When C1 Th1 (Fm-3m) is measured, the cohesive energy is 1435 kJ/mol (heats of formation). When C1 Th1 (cubic, Fm-3m) is measured, the density is 10.67 g/cm³ (theoretical). Calculations on C1 Th1 (space group C2/m) (NSP calculation) with r²SCAN yield a ρ of 10.11 g/cm3, a crystal binding energy relative to isolated atoms of 7.19 eV per atom and a DOS at E_F of 0.742 per eV per atom.
With r²SCAN, we obtain for NaIr2Si2 (space group P4/mbm) a ρ of 10.74 g/cm3, an energy relative to competing phases of 157 meV atom⁻¹, a crystal binding energy relative to isolated atoms of 5.44 eV per atom and a DOS at E_F of 0.22 per eV per atom.
With r²SCAN, we obtain for Hf8 N27 Nb6 Sc1 Zr12 (space group Fm-3m) a ρ of 9.29 g/cm3, an energy relative to competing phases of 78 meV atom⁻¹, a crystal binding energy relative to isolated atoms of 7.16 eV per atom and a DOS at E_F of 0.30 per eV per atom.
Calculations on amorphous Ge23Te66Se11 with r²SCAN+rVV10 (remark: a learned potential made the glass) yield a mass density of 5.256 g/cm3, a Young's modulus (Y) of 19.062 GPa, a mean coordination of 2.523, an average bond distance of 2.644 angstrom and an E_form of 0.030 eV per atom.
With r²SCAN, we obtain for Al1 Ga7 (space group Fm-3m) (remark: elastically unstable) a ρ of 6.10 g/cm3.
With r²SCAN+rVV10, we obtain for AlYSiBOx glass (Al:Y:Si:B = 38:23:21:18) (remark: a learned potential made the glass) a mass density of 3.336 g/cm3, a Young's modulus (Y) of 95.699 GPa, an average number of nearest neighbors per cation of 4.605, an average bond distance of 1.889 angstrom and an E_form of -3.204 eV per atom.
With r²SCAN, we obtain for Cu3Ir4O12 (space group Im-3) a ρ of 9.55 g/cm3, an energy relative to competing phases of 72 meV atom⁻¹, a crystal binding energy relative to isolated atoms of 4.70 eV per atom and a DOS at E_F of 0.69 per eV per atom.
With r²SCAN, we obtain for Ga3N2As (space group P3m1) a ρ of 5.870 g/cm3, an average nearest-neighbor distance of 2.026 angstrom, a length of lattice vector a of 3.433 angstrom, a lattice parameter c of 8.647 angstrom and a mean distance between the Ga site and its first-shell neighbors of 2.033 angstrom.